DFT results

NbC (space group P-6m2) by GGA-PBEsol => lowest Γ-point phonon frequency excluding acoustic modes (imaginary reported as negative) 500.7 cm-1
LaCd2Ge2 (space group P-3m1) by MACE-MPA-0 (machine-learned potential) => lowest Γ-point phonon frequency excluding acoustic modes (imaginary reported as negative) 61.50 cm-1